| crystal | symmetry | case | theory | remark | result |
|---|---|---|---|---|---|
| Sr2CaCu4O8 | Cmmm | - | DFT-r2SCAN | - | Sr-site Vzz 4.12 ×10²¹ V/m²; EFG asymmetry parameter η at the Sr site 0.49; Sr NQCC (absolute value) 30.4 MHz; highest zero-field quadrupole resonance frequency of the Sr nuclei 4.97 MHz; Ca-site Vzz -2.12 ×10²¹ V/m²; EFG asymmetry parameter η at the Ca site 0.08 |
| TlSrRhF6 | Imma | - | DFT-r2SCAN | - | hole effective mass along [010] 4.0 m_0; mh* along c 6.0 m_0; hole effective mass along the a axis 11 m_0 |
| orthorhombic IrLaSi2 | Cmcm | - | DFT-r2SCAN | - | formation energy -1.0 eV per atom |
| GdHgSbO | P4/nmm | - | DFT-r2SCAN | - | formation energy -1.6 eV per atom |
| tetragonal CuZr2As3 | P-4m2 | - | DFT-r2SCAN | - | formation energy -0.8 eV per atom |
| tetragonal AuCaAs | I41md | - | DFT-HSE06 | doubtful: it includes the strain energy of another functional's geometry | formation energy -0.9 eV per atom |
| monoclinic NpK2Cl7 | C2/c | - | r2SCAN+U | - | volume magnetization μ0M 0.073 T |
| hexagonal HfSc2B6 | P6/mmm | (10-10) surface plane, film thickness 9.4 Å | HSE12 | doubtful: it includes the strain energy of another functional's geometry | γ_surf 3.4 J/m^2 |
| monoclinic Ge3STe2 | Cm | - | DFT-r2SCAN | - | K0 31 GPa |
| orthorhombic Sn5Ag | Cmmm | 119Sn Mössbauer spectrum | DFT-r2SCAN | - | average isomer shift relative to CaSnO3 or SnO2 2.84 mm/s |
| FePt3 | I4/mmm | (100) surface, 7.7 Å film | MACE-MPA-0 (machine-learned potential) | - | γ_surf 2.1 J/m^2 |
| hexagonal Fe3HfGe2 | P63/mmc | - | DFT-r2SCAN | - | plasma frequency 3.35 eV; square root of the mean-square Fermi velocity 3.34 ×10⁵ m/s; ρ0λ product 16.1 ×10⁻¹⁶ Ω m²; min. plasma freq. 2.68 eV; highest plasma frequency ωp in any direction 3.64 eV; resistivity × MFP along the best axis 13.6 ×10⁻¹⁶ Ω m² |
| 1L-GaTe contacted by ZrTe2 | - | - | r2SCAN+rVV10 | - | ideal work of separation (unrelaxed) 0.256 J/m^2; interlayer spacing at the contact 3.532 Å; work function Φ of the contact 5.036 eV; sheet-induced vacuum level shift -0.167 eV |
| ZrVSn | P4/nmm | - | DFT-r2SCAN | - | plasma frequency 2.81 eV; square root of the mean-square Fermi velocity 3.50 ×10⁵ m/s; ρ0λ product 23.0 ×10⁻¹⁶ Ω m²; min. plasma freq. 1.82 eV; highest plasma frequency ωp in any direction 3.19 eV; resistivity × MFP along the best axis 18.0 ×10⁻¹⁶ Ω m² |
| NiZrO3 | R-3 | - | rigid-ion Morse (force field) | - | cell volume per atom 12 A^3/atom |
| tetragonal TiRb3OF5 | I4mm | - | DFT-r2SCAN | - | shortest Ti–O distance 1.70 Å; shortest Ti–F distance 1.93 Å; shortest Rb–F distance 2.61 Å |